Computed values

YCuAl3 in I4mm; r2SCAN; mean imaginary dielectric constant ε₂ due to interband transitions at wavelengths of 800 to 2500 nm 36
rhombohedral LaBaSe2 in R-3m, No. 166; r²SCAN+rVV10; mean imaginary dielectric constant ε₂ due to interband transitions at wavelengths of 800 to 2500 nm 1.3
orthorhombic IrVB3 in Cmcm, No. 63; r2SCAN; mean imaginary dielectric constant ε₂ due to interband transitions at wavelengths of 800 to 2500 nm 38
orthorhombic IrCuCa2N2 in Pmmm, No. 47; r2SCAN; mean imaginary dielectric constant ε₂ due to interband transitions at wavelengths of 800 to 2500 nm 9.3
YAuSi in Pmmm; r2SCAN; mean imaginary dielectric constant ε₂ due to interband transitions at wavelengths of 800 to 2500 nm 17
ZrCo2Ga3 in P6/mmm; r2SCAN; mean imaginary dielectric constant ε₂ due to interband transitions at wavelengths of 800 to 2500 nm 35
MnRhAs in P-62m; r2SCAN; mean imaginary dielectric constant ε₂ due to interband transitions at wavelengths of 800 to 2500 nm 34
HfNbSnB in P-3m1; r2SCAN; mean imaginary dielectric constant ε₂ due to interband transitions at wavelengths of 800 to 2500 nm 29
SrMg4Rh2 in P42/mnm; r2SCAN; mean imaginary dielectric constant ε₂ due to interband transitions at wavelengths of 800 to 2500 nm 32
orthorhombic SnCo2YC in Cmcm, No. 63; r2SCAN; mean imaginary dielectric constant ε₂ due to interband transitions at wavelengths of 800 to 2500 nm 25
SrCa2InO in P4/mmm; r²SCAN+rVV10; mean imaginary dielectric constant ε₂ due to interband transitions at wavelengths of 800 to 2500 nm 3.5
orthorhombic GaSc2Te in Cmcm, No. 63; r2SCAN; mean imaginary dielectric constant ε₂ due to interband transitions at wavelengths of 800 to 2500 nm 21
orthorhombic In3AgPd2Y2La in Amm2, No. 38; r2SCAN; mean imaginary dielectric constant ε₂ due to interband transitions at wavelengths of 800 to 2500 nm 30
rhombohedral Y8AsTe4S3 in R-3m, No. 166; r²SCAN+rVV10; mean imaginary dielectric constant ε₂ due to interband transitions at wavelengths of 800 to 2500 nm 24
monoclinic AuY6Te5 in C2/m, No. 12; r²SCAN+rVV10; mean imaginary dielectric constant ε₂ due to interband transitions at wavelengths of 800 to 2500 nm 18
hexagonal Al2AuHf6 in P-62m, No. 189; r2SCAN; mean imaginary dielectric constant ε₂ due to interband transitions at wavelengths of 800 to 2500 nm 22
tetragonal AuPdCa2N in P4/mmm, No. 123; r2SCAN; mean imaginary dielectric constant ε₂ due to interband transitions at wavelengths of 800 to 2500 nm 13
tetragonal In4PdZr3 in P4/mmm, No. 123; r2SCAN; mean imaginary dielectric constant ε₂ due to interband transitions at wavelengths of 800 to 2500 nm 32
rhombohedral InPd6Ba2B in R-3m, No. 166; r2SCAN; mean imaginary dielectric constant ε₂ due to interband transitions at wavelengths of 800 to 2500 nm 25
tetragonal GaW2Si3 in P4mm, No. 99; r2SCAN; mean imaginary dielectric constant ε₂ due to interband transitions at wavelengths of 800 to 2500 nm 13
ErPdTl in P-62m; r2SCAN; mean imaginary dielectric constant ε₂ due to interband transitions at wavelengths of 800 to 2500 nm 30
rhombohedral ZnCuIr2Sc4 in R-3m, No. 166; r2SCAN; mean imaginary dielectric constant ε₂ due to interband transitions at wavelengths of 800 to 2500 nm 29
tetragonal Cr2ScCaO8 in I-4m2, No. 119; r²SCAN+U; mean imaginary dielectric constant ε₂ due to interband transitions at wavelengths of 800 to 2500 nm 0.76
tetragonal InPt6Mn in P4/mmm, No. 123; r2SCAN; mean imaginary dielectric constant ε₂ due to interband transitions at wavelengths of 800 to 2500 nm 38
Au5ZnIn in Cmcm; r2SCAN; mean imaginary dielectric constant ε₂ due to interband transitions at wavelengths of 800 to 2500 nm 36
hexagonal RhY2As2 in P6_3/mmc, No. 194; r2SCAN; mean imaginary dielectric constant ε₂ due to interband transitions at wavelengths of 800 to 2500 nm 22
WC-type VN; r2SCAN; mean imaginary dielectric constant ε₂ due to interband transitions at wavelengths of 800 to 2500 nm 12
orthorhombic NbIr2Si in Cmcm, No. 63; r2SCAN; mean imaginary dielectric constant ε₂ due to interband transitions at wavelengths of 800 to 2500 nm 25
HfAu4Ga in Cmmm; r2SCAN; mean imaginary dielectric constant ε₂ due to interband transitions at wavelengths of 800 to 2500 nm 29
monoclinic La4CTe2S in P2/m, No. 10; r²SCAN+rVV10; mean imaginary dielectric constant ε₂ due to interband transitions at wavelengths of 800 to 2500 nm 11
cubic NdB6 in Pm-3m, No. 221; r2SCAN; mean imaginary dielectric constant ε₂ due to interband transitions at wavelengths of 800 to 2500 nm 1.7
orthorhombic In2ScSr in Pmma, No. 51; r2SCAN; mean imaginary dielectric constant ε₂ due to interband transitions at wavelengths of 800 to 2500 nm 27